DFT results

monoclinic Ba2CuMoO6 (C2/m) / r2SCAN / density of states effective mass for electrons: 21 m₀ / effective density of states in the conduction band at 300 K: 2.4e+21 cm⁻³ / energy of the next same-spin conduction band above the lowest conduction band: 0.60 eV / hole effective mass: 3.0 m₀ / hole DOS effective mass: 4.9 m₀ / N_v at 300 K: 2.7e+20 cm⁻³
rhombohedral ZnInGaO4 (R3m), silver on the zinc site / r²SCAN with HSE06 band edges / charge-state transition level (0/−) referenced to the VBM: 2.38 eV / charge-state transition level (0/−) under the CBM: 0.63 eV
tetragonal LaOSe (I4/mmm) / r2SCAN / density of states effective mass for electrons: 0.64 m₀ / effective density of states in the conduction band at 300 K: 1.3e+19 cm⁻³ / energy of the next conduction band above the lowest one: 1.18 eV / hole effective mass: 0.90 m₀ / hole DOS effective mass: 1.6 m₀ / N_v at 300 K: 5.3e+19 cm⁻³
tetragonal YZr2In (P4/mmm) / r2SCAN / minimum Y–In interatomic distance: 3.23 Å / first-neighbor distance r(Zr–Zr): 3.23 Å
La2InN (Cmcm) / r2SCAN / B_0: 70 GPa
hexagonal Mg3Y3Zn2Al (P-62m), (10-10)-oriented surface, 13.1-Å-thick slab / HISS / D(E) averaged from about 0.2 eV below to about 0.2 eV above E_F: 0.628 states/eV per atom
BaPt5Sn3 (Cmcm) / r2SCAN / formation enthalpy: -0.65 eV atom⁻¹
CaNi5Sb3 (Cmcm) / r2SCAN / main component V_zz of the EFG tensor at Ca: 0.56 ×10²¹ V/m² / EFG asymmetry (Ca): 0.50 / magnitude of C_Q(Ca): 0.554 MHz / highest pure quadrupole resonance frequency of calcium: 0.116 MHz
rhombohedral CoPdGe4 (R-3m) / r2SCAN / 4p orbital population per Ge atom (occupied states): 2.6 / germanium 4p band centre (filled states only, Fermi level at zero): -4.11 eV
BaSe3 (Cmcm) / r²SCAN+rVV10 / hull distance: 88 meV per atom / atomisation energy per atom: 3.76 eV atom⁻¹ / crystal density: 4.69 g/cc [observed: BaSe3 (BaS3 type, P-421m): density = 5.52 g/cm³ (X-ray powder diffraction)]
MgInCr4Se8 (F-43m) / r2SCAN / formation enthalpy: -0.90 eV atom⁻¹
Ta2W3Mo2 (R-3m) / r2SCAN / width of the energy range where the principal components of Re ε differ in sign: 0.00 eV / mean ε2 over 800–2500 nm (interband only, no Drude term): 40
TiSnF6 (C2/c) / r2SCAN / Pugh ratio (K/G): 1.02 / longitudinal sound velocity: 3.03 km s⁻¹ / transverse wave speed c_T: 1.98 km s⁻¹ / average speed of sound: 2.17 km s⁻¹ / θ_D: 263 K / minimum phonon thermal conductivity: 0.65 W m-1 K-1
tetragonal ordered Hg0.5Zn0.5Se (I-42d), aluminum on the zinc site, at the defect's most favorable μ limit / r²SCAN+rVV10 with HSE06 band edges (remark: further charges may be stable) / ΔE_f(q = +1) with the Fermi energy at the VBM: -0.85 eV / ΔE_f(q = 0) with the Fermi energy at the VBM: 0.15 eV
CuNiTe4 (C2/m) / r2SCAN / mean Bader charge on copper atoms: 0.19 e / mean Bader charge on nickel atoms: 0.11 e / mean Bader charge on tellurium atoms: -0.07 e
tetragonal RbCsMgBrCl3 (I4mm), (001)-plane biaxial strain: +1% / PBEsol / volume: 30.9 Å³ per atom
tetragonal La2Ni4Ga3Ge (P-4m2) / r2SCAN / R at λ = 450 nm: 45 % / R at λ = 550 nm: 55 % / R at λ = 633 nm: 59 % / R at λ = 650 nm: 59 %
monoclinic LaMoN3 (P21/m) / PBEsol / volume: 16.5 Å³ per atom
hexagonal Ba3Fe2PtO9 (P63mc) / r²SCAN+U / Ba-projected ⟨ω_ph⟩: 106 cm⁻¹ / Fe-projected ⟨ω_ph⟩: 267 cm⁻¹ / Pt-projected ⟨ω_ph⟩: 193 cm⁻¹ / O-projected ⟨ω_ph⟩: 365 cm⁻¹
triclinic ZnIn2TeSe3 (P1), vacancy on the selenium sublattice, site at 0.65 0.62 0.75, multiplicity 1, Wyckoff letter a / HSE06 (remark: further charges may be stable) / charge-state transition level (2+/0) referenced to the VBM: 0.41 eV / charge-state transition level (2+/0) under the CBM: 1.24 eV
orthorhombic SrMnN2 (Cmce) / HSE06 / theoretical bandgap energy: 0.86 eV
orthorhombic LaPd2Au3 (Imm2) / r2SCAN / mean Bader charge on lanthanum atoms: 1.71 e / mean Bader charge on palladium atoms: -0.26 e / mean Bader charge on gold atoms: -0.40 e
orthorhombic Ca4Ag3In (Pmm2) / r2SCAN / main component V_zz of the EFG tensor at In: 10.9 ×10²¹ V/m² / EFG asymmetry (In): 0.03 / magnitude of C_Q(In): 204 MHz / highest pure quadrupole resonance frequency of indium: 33.9 MHz
CdSnAsP (R3m) / HSE06 / theoretical band gap with SOC: 0.00 eV